Simulation summary

Q: What does rigid-ion Morse (force field) give for BaO (P63/mmc)?
A: The unit cell volume (4 atoms) is 103.5 Å³.

Task: estimate the r2SCAN+D3(BJ) result for CS2 (R-3c).
Answer: cell volume (hexagonal axes) 1888 Å³ and number of formula units Z 24